formula, space group, theory, result
beta-oxalic acid (C2H2O4), -, r2SCAN+rVV10, electron mass (at 11° from a) 1.8 m_e; electron mass (along b) 4.5 m_e; electron mass (at 11° from the normal to the ab plane) 5.2 m_e
monoclinic LaTlInBiSe4, P2/m, TM, calculated band gap 0.15 eV
monoclinic NiBi2, C2/m, PBEsol + spin-orbit coupling, phonon energy below which half of the resistivity at 77 K lies 7.9 meV
trigonal MgAu2ZnAl, P3m1, r²SCAN, resistivity from phonons at 300 K (in the basal plane) 7.940 μΩ cm; resistivity from phonons at 300 K (along c) 8.930 μΩ cm; electron-phonon coupling constant λ 0.282; electrons' mean free path at 300 K 18.48 nm